Calculated properties

Formula, Space group, Method, Remark, Result
BaLi2HfSe4, "I-42m, #121", PBEsol, -, volume of the unit cell (16 atoms) 418.6 Å³; volume per atom 26.16 Å³
NbTiO4, "Cmmm, #65", PBE, -, cell volume (Z = 2) 136.1 Å³
YPd12Sn3, "P4/mmm, #123", r2SCAN, -, volume of the conventional unit cell (Z = 1) 261.0 Å³
rhombohedral elemental bismuth, "R-3m, #166", optB88-vdW, -, "cell volume V (hexagonal axes, 6 atoms) 223.0 Å³"
Co4HfZrGe4, Cmmm, LDA, -, cell volume V 277.2 Å³; number of atoms in the cell 20
Ta3Ti5, "P4/mmm, #123", HSE06, -, cell volume V 140.2 Å³; number of formula units Z 1; volume per atom 17.53 Å³
Rb4BeP2, "R-3m, #166", r2SCAN, -, unit cell volume (hexagonal axes) 761.5 Å³; number of formula units Z 3
Nb3Mo3SnGe, "R3, #146", r2SCAN, -, "volume of the conventional unit cell (hexagonal axes, Z = 3) 401.3 Å³"
LuNiP, "Pnma, #62", r2SCAN, -, cell volume 180.2 Å³; number of atoms in the cell 12
YAH (yttrium monoaluminate), -, PBEsol, -, unit-cell volume (10 atoms) 116.7 Å³; volume per atom 11.67 Å³
Rb3CrO8, "I-42m, #121", vdW-DF2, -, cell volume (24 atoms) 403.4 Å³; volume per atom 16.81 Å³
Nb3ZrN4, "C2/m, #12", r2SCAN, -, unit-cell volume 177.7 Å³; number of atoms in the cell 16
Cs2TeBr4I2, "I4/mmm, #139", r2SCAN, -, unit-cell volume (Z = 2) 737.2 Å³
PbHfO2S, P4/mmm, rev-vdW-DF2, -, volume of the unit cell (5 atoms) 86.78 Å³; volume per atom 17.36 Å³
Fe6IrAl, C2/m, MACE-MPA-0 (machine-learned potential), -, unit-cell volume 199.8 Å³; number of atoms in the cell 16
TiNbSiC, "P63mc, #186", PBEsol, -, cell volume 104.5 Å³; number of atoms in the cell 8
Co4Rh, I4/m, HSE06, -, volume of the unit cell 122.3 Å³; number of atoms in the cell 10
MoAgNi2, "I-4m2, #119", AM05, -, unit cell volume 103.4 Å³; number of formula units Z 2; volume per atom 12.93 Å³
ZnSc2GeO6, "P-3m1, #164", r2SCAN+D3(BJ), -, volume of the conventional unit cell (10 atoms) 117.5 Å³; volume per atom 11.75 Å³
RuFe2Co, P4/mmm, PBE, -, cell volume 49.43 Å³; number of atoms in the cell 4; volume per atom 12.36 Å³
Pr2V3Cu9P7, "Pm, #6", PBE, -, unit-cell volume (21 atoms) 300.5 Å³
MnPt5, "P4/mmm, #123", MACE-MPA-0 (machine-learned potential), not the ground state, unit-cell volume (6 atoms) 92.58 Å³
BiScS3, "Pnma, #62", HSE06+D3, -, volume of the conventional unit cell (Z = 4) 404.2 Å³; volume per atom 20.21 Å³
U2Co2Sn, P4/mbm, r2SCAN, -, unit cell volume 187.0 Å³; number of formula units Z 2